Calculated properties

* CeAuSb (space group P63/mmc): r²SCAN (remark: the magnetic order is undecided) total magnetic moment 0.00 μB/formula unit
* Fe3PdC (space group Pm-3m): r²SCAN total magnetic moment 8.77 μB/formula unit
* Hf2TiGeO8 (space group I-4): r2SCAN+rVV10 total magnetic moment 0.00 μB/formula unit
* alpha-FeNaO2: r2SCAN+U+rVV10 total magnetic moment 0.00 μB/formula unit